Simulation summary

| Formula | Space group | System | Theory | Remark | Result |
|---|---|---|---|---|---|
| orthorhombic PdGe2O6 | #60 | - | HSE06 | - | net magnetization 0.0 μB per atom |
| orthorhombic Ga4PdIrSc2 | #38 | - | r2SCAN | - | reflectivity for light of wavelength 450 nm 47 %; reflectivity for light of wavelength 550 nm 47 %; reflectivity for light of wavelength 633 nm 54 %; reflectivity for light of wavelength 650 nm 55 % |
| K3Cd2F7 | I4/mmm | on the lattice of K3Zn2F7 | G0W0+BSE | - | E_b (lowest direct exciton) 1.170 eV; lowest dipole-allowed exciton energy 7.704 eV; reflectance at 589 nm 4.070 %; optical constant n at 589 nm 1.505; optical constant n at 193 nm 1.672; k (193 nm) 0.000 |
| B2 YAg (110)/monoclinic As2S3 (010) | - | - | r2SCAN+rVV10 | this method failed a lab check: work of separation | interfacial work of separation 2.87 J/m^2 |
| Pt (111) in contact with La2SiO5 (−101) | - | - | r2SCAN+rVV10 | this method failed a lab check: a work of adhesion's change between two substrates | interfacial work of separation 1.16 J/m^2; W_ad (capped at 2γ_metal) 1.16 J/m^2; θ_c 117 deg |
| hexagonal NbB2 (0001)/cubic InP (111)B | - | - | r2SCAN+rVV10 | - | minimum interfacial distance 2.49 Å; interface dipole potential -0.534 eV |
| cubic barium indium tantalate | #225 | - | AMSET without the carriers' screening of phonons (r2SCAN's bands fitted to HSE06's, with spin-orbit coupling) | - | fraction of hole scattering due to polar phonons in the pure crystal at 900 K 98 %; p-type power factor anisotropy at 900 K (AMSET, best-axis peak over worst-axis value at the same doping) 1.0; doping-optimised p-type AMSET power factor along the most favourable axis at 900 K 6.7 μW/(cm K²); p-type conductivity at p = 10¹⁹ cm⁻³ and 900 K (AMSET) 1 S/cm; μ_h (p = 10¹⁹ cm⁻³, 900 K, AMSET) 1 cm²/Vs |
| V4CNS2 | P-3m1 | - | r2SCAN | - | N(E_F) 0.94 per eV per atom |
| Ba2MgCu | R3m | - | LDA | - | density of states within about 0.2 eV of the Fermi energy 0.865 states/eV per atom; average electron speed at the Fermi level 3.650 10⁵ m/s |
| interface of Zn0.8125Cd0.0625Mg0.125Te with GaSb on GaSb(110) | - | - | HSE06 + spin-orbit coupling | - | valence band offset of Zn0.8125Cd0.0625Mg0.125Te with respect to GaSb -0.835 eV; calculated band gap of Zn0.8125Cd0.0625Mg0.125Te 1.970 eV; calculated band gap of GaSb 0.593 eV |
| monoclinic NbZr5C6 | #12 | - | anisotropic Eliashberg theory in r2SCAN | - | superconducting transition temperature from anisotropic Eliashberg theory with the r2SCAN functional 0.3 K |
| V2MnCoIr2Al2 | P-4m2 | - | r2SCAN | - | absorption cross section per unit volume of a small sphere in water from 400 to 700 nm 9.4 μm²/μm³; absorption cross section per unit volume of a small sphere in water from 700 to 1350 nm 5.7 μm²/μm³ |